Ti2NiPtAl2 (space group No. 187) by r2SCAN meta-GGA → electron occupation of the 3p subshell per aluminum atom 2.5, band center ε_3p − EF of occupied Al states -3.30 eV
RbRa2IO6 (space group No. 148) by r2SCAN meta-GGA → cell volume per atom 18 Å^3/atom
Mg4Rh3Pt (space group No. 139) by r2SCAN meta-GGA → ε″ (interband, 0.5 eV) 41, ε″ (interband, 0.75 eV) 26, ε″ (interband, 1 eV) 16, ε″ (interband, 1.25 eV) 13, ε″ (interband, 1.5 eV) 15, ε″ (interband, 2 eV) 15
YAgZnIn (space group No. 216) by r2SCAN meta-GGA → ε′(633 nm) -11, ε2 at 633 nm 30
TiNbMn4 (space group No. 160) by r2SCAN meta-GGA → ħω_p 3.25 eV, RMS Fermi velocity 2.59 ×10⁵ m/s, ρ0λ product 13.1 ×10⁻¹⁶ Ω m², smallest principal plasma frequency 2.88 eV, maximum Drude plasma frequency 3.88 eV, ρλ product along the best axis 9.47 ×10⁻¹⁶ Ω m²
Cmce P(010) on Pm-3m Na3OCl(100) by r2SCAN+rVV10 with HSE06 band edges → valence band offset Ev(P) − Ev(Na3OCl) 1.72 eV, conduction band offset Ec(P) − Ec(Na3OCl) -1.55 eV
a-As0.49S0.22Sb0.16Se0.13 by r2SCAN+rVV10 (remark: a learned potential made the glass; this method failed its lab check; its conductivities tend to be low) → Allen–Feldman thermal conductivity κAF at room temperature 0.154 W/(m·K), thermal diffusivity coefficient at room temperature 0.108 mm²/s
Sn3Pb3S2Te4 (space group No. 6) by BEEF-vdW → formation energy per atom -0.4 eV atom⁻¹
cadmium hypophosphite (Cd(H2PO2)2) (space group No. 15) by r2SCAN+rVV10 → average QTAIM charge of Cd 1.47 e, average QTAIM charge of H -0.57 e, average QTAIM charge of P 3.43 e, average QTAIM charge of O -1.51 e
RuCu3Al6 (space group P3m1), Sn substituting for Al (site 3 of 6), 1 in 24 by HSE06 hybrid DFT (remark: doubtful: it includes the strain energy of another functional's geometry) → energy of substitution 0.8 eV
Ta2W2Ru (space group No. 139) by r2SCAN meta-GGA → CIELAB lightness L* 80, redness (a*) 0.00, CIELAB b* -1, chroma C* 1
Ru3AlNi2 (space group No. 156) by PET-OMat-S (machine-learned potential) (remark: without LO-TO splitting) → ω_max(Γ) 369 1/cm
MgPbSSe (space group No. 12) by HSE06 hybrid DFT → cell volume per atom 23 Å^3/atom
P-4m2 AlInP2(001) [zincblende (100)] on F-43m ZnSe(100), fit 2 by r2SCAN+rVV10 (remark: not checked against measurements) → valence band offset Ev(AlInP2) − Ev(ZnSe) -0.15 eV, conduction band offset Ec(AlInP2) − Ec(ZnSe) -0.12 eV
BaNiTeO6 (space group No. 149), for T = 600 K by r2SCAN+U → median phonon mean free path for heat conduction 11 nm, median phonon group velocity (heat-carrying modes) 2.7 km/s, τ_median of heat-conducting phonons 5.1 ps
V2WOs (space group No. 225) by r2SCAN meta-GGA → N(EF) with SOC 0.36 per eV per atom, E_coh with spin-orbit coupling 6.47 eV atom⁻¹
Al7P3AsSb3 (space group No. 160) by HSE06 hybrid DFT → calculated smallest direct gap 1.152 eV
Ag2ZnF4 (space group Pbca) by r2SCAN meta-GGA → cell volume per atom 13 Å^3/atom
ordered In0.5Ga0.5P (space group No. 156) by an optimally tuned hybrid (PBE-based) → tuned short-range Fock exchange fraction α 21.1 %, ⟨r²⟩ − ⟨r⟩² of the Wannier function used for tuning 3.90 Å²
Ca3Ni4Si4 (space group No. 71) by r2SCAN meta-GGA → average atomic basin volume of calcium from Bader analysis 13.1 Å^3, average atomic basin volume of nickel from Bader analysis 17.5 Å^3, average atomic basin volume of silicon from Bader analysis 19.8 Å^3
Ti3SiO (space group Pm-3m) by r2SCAN meta-GGA → formation energy per atom -1.3 eV atom⁻¹
amorphous silicon magnesium oxynitride (Si0.78Mg0.22O0.282N0.999) by r2SCAN+rVV10 (remark: a learned potential made the glass) → harmonic specific heat at 500 K 0.981 J g⁻¹ K⁻¹, harmonic specific heat at 600 K 1.05 J g⁻¹ K⁻¹
Tl3Mg2Br7 (space group Cmmm) by r2SCAN+rVV10 shifted to the HSE06 gap → long-wavelength refractive index 2.04, electronic part of the relative permittivity (εel) 4.18, refractive index at a wavelength of 589 nm 2.11, long-wavelength birefringence 0.031, birefringence value (Δn) at λ = 589 nm 0.038, Abbe's number 21
CaY2Zn2 (space group Cmcm) by r2SCAN meta-GGA → DOS at the Fermi level 0.69 per eV per atom
ordered Hf0.5Zr0.5SnS4 (space group No. 12) by r2SCAN meta-GGA → electron effective mass m* 0.25 m_0
Rb2AgFeBr6 (space group No. 225) by r2SCAN+U+rVV10 → electron effective mass m* 0.96 m_0
RhSnS (space group No. 14) by HSE06+SOC → intrinsic thermopower along the third most conductive direction at room temperature 639 μV K⁻¹, intrinsic thermopower along the third most conductive direction at 600 K 308 μV K⁻¹, intrinsic thermopower along the third most conductive direction at 900 K 263 μV K⁻¹
BeMgZn2S4 (space group P-42m) by PET-OMat-S+D3(BJ) (machine-learned potential) → bulk modulus B0 76 GPa
wurtzite-derived beryllium silicon nitride by r2SCAN meta-GGA → lowest zone-center optical phonon frequency (negative if imaginary) 303.9 1/cm
CdP2O6 (space group C2/c), at 300 K by r2SCAN meta-GGA → median phonon group velocity (heat-carrying modes) 2.2 km/s
cubic InP(110)/orthorhombic AlInN2(100) [wurtzite (11-20)] by r2SCAN+rVV10 → work per unit area to separate the interface into two free surfaces 1.37 J/m², shortest interatomic distance across the interface 1.73 angstrom, dipole-induced potential shift at the interface 0.72 eV
half-Heusler HfPdSn (space group No. 216) by r2SCAN+SOC (remark: The undoped crystal's own electrons and holes change the coefficient by 10 μV/K or more up to 10¹⁹ per cm³ at 600 K and up to 10²⁰ at 900 K, and the second set's often at heavier doping and lower temperature too. Those values, of which some even have their sign reversed, hang on the gap, and on giving electrons and holes the same relaxation time. HSE06 gives these bands a gap of 0.57 eV) → ni at room temperature 6.6e+15 per cm³, ni at 600 K 1.7e+18 per cm³, ni at 900 K 1.4e+19 per cm³